Calculated properties

L21 Co2FeAl; LDA; magnetic moment per formula unit: 4.97 μB
Ba2MgF6 in No. 164; r2SCAN; magnetic moment: 0.00 μB/formula unit
Sr9O7 in No. 164; r2SCAN+rVV10; magnetic moment: 0.00 μB per formula unit
La8Ti8Sb7PO48 in No. 149; HSE06; total magnetization per formula unit: 0.00 μ_B
Na2Li3VO5 in No. 15; r2SCAN; net moment: 0.00 μB/formula unit
TiBe2Si2 in I4/mmm; PBEsol; magnetic moment per formula unit: 0.00 μB
Ag8Cu8Zn8Sn7OsSe32 in No. 82; r2SCAN+rVV10; net moment per formula unit: 0.00 μB
NaLaEuF6 in No. 143; r2SCAN (remark: the magnetic order is undecided); net moment per formula unit: 7.00 μB